First-principles data

| formula | space group | case | functional | remark | result |
|---|---|---|---|---|---|
| Cu2CdSnS2Te2 | Fmm2 | at 2 GPa | LDA | - | frequency of the lowest Γ-point optical mode (negative values denote imaginary frequencies) 39.00 cm⁻¹ |
| BaCuPSe₄ | I4̄ | - | r2SCAN | - | Debye temperature from elastic constants 165.6 K |
| Hf2Pt9Sb | P4/mmm | - | r2SCAN | - | volume-normalized absorption cross section of a small nanosphere in water (400–700 nm) 7.5 μm²/μm³; volume-normalized absorption cross section of a small nanosphere in water (700–1350 nm) 2.6 μm²/μm³ |
| Ba₂B₂O₅ (barium pyroborate) | P2₁/c | - | r2SCAN | - | hole effective mass perpendicular to the ab plane 6.5 m0; hole effective mass along the b axis 14 m0; hole effective mass along [100] 16 m0 |
| rubidium actinium bismuth sulfide (Rb₃Ac₂BiS₆) | C2/m | barium on the rubidium site (BaRb), Wyckoff position 4g (0, 0.33, 0), chemical potential limit giving the lowest defect formation energy | r²SCAN+rVV10 with HSE06 band edges | further charges may be stable | formation energy in the +1 charge state with the Fermi level at the valence band maximum -1.45 eV; formation energy in the 0 charge state with the Fermi level at the valence band maximum 1.60 eV; formation energy in the -1 charge state with the Fermi level at the valence band maximum 4.54 eV |
| KAuNpS3 | Cmcm | - | r²SCAN+rVV10 | - | Vzz(K) -0.70 ×10²¹ V/m²; abs(CQ) for K 1.03 MHz; maximum potassium nuclear quadrupole resonance (NQR) frequency 0.552 MHz |
| Fe₅Al₆ intermetallic | Immm | neutral iron vacancy (VFe), Wyckoff position 4i (0, 0, 0.31), Fe-rich limit | r2SCAN | - | defect formation energy (no ionic relaxation) 0.62 eV; ΔM_tot 2 μB |
| Ti₃TaCo₄Ga₄ intermetallic | Pmm2 | - | r2SCAN | - | near-Fermi-level density of states (DOS, window half-width ≈ 0.4 eV) 0.683 states/eV per atom; spin polarisation near the Fermi level -7.17 %; maximum local spin moment 1.733 μB |
| o-hafnium oxide | Pca2₁ | strontium on the hafnium site (SrHf) | r2SCAN | - | metastable (0/−) thermodynamic transition level above the valence band edge 0.29 eV; metastable (−/2−) thermodynamic transition level above the valence band edge 0.42 eV |
| bismuth indium gallium sulfide (BiIn₂GaS₆) | P2₁/m | nitrogen on the sulfur site (NS), Wyckoff position 2e at (0.46, 0.25, 0.73) | r²SCAN+rVV10 with HSE06 band edges | further charges may be stable | (3+/−) thermodynamic transition level above the valence band edge 0.50 eV; (3+/−) thermodynamic transition level below the conduction band edge 2.22 eV |
| ScCu₂Zn₂Ga₂ intermetallic | C2/m | - | r2SCAN | - | L* 80; CIELAB a* 2; CIE b* 3; C* value in CIELAB color space 3 |
| strontium zinc bismuth phosphide (Sr₂ZnBiP) | P2₁/m | - | r²SCAN+rVV10 | - | hole effective mass along the b axis 0.060 m0; mh* (6° from c) 0.65 m0; hole effective mass at 6° from the a* axis 0.84 m0 |
| MoFe₄Ir₁₅ intermetallic | P4/mmm | - | r2SCAN | - | calculated Eg^SOC 0.00 eV |
| C₁₀H₁₁NOS | P1̄ | - | r²SCAN+rVV10 | - | abs(CQ) for N 4.04 MHz; maximum nitrogen nuclear quadrupole resonance (NQR) frequency 3.20 MHz; Vzz(S) 16.0 ×10²¹ V/m²; S quadrupolar asymmetry parameter ηQ 0.52; abs(CQ) for S 26.9 MHz; maximum sulfur nuclear quadrupole resonance (NQR) frequency 14.0 MHz |
| calcium vanadium nitride (Ca₃VN₃) | Cmcm | - | r2SCAN | - | valence-band separation Ev1 − Ev2 0.00 eV |
| ThVO4Cl | C2/m | - | r2SCAN | - | electron density-of-states effective mass 2.9 m0; NC (300 K) 1.2e+20 per cm³; energy separation between the two lowest conduction bands 0.01 eV; effective mass of a hole (m*h) 1.9 m0; hole density-of-states effective mass 8.2 m0; 300 K effective density of valence-band states NV 5.9e+20 per cm³ |